We ran AM05 on CdSb$_{2}$Sr$_{2}$ [#36] and found that its unit-cell volume (Z = 4) is 661.0 Å³.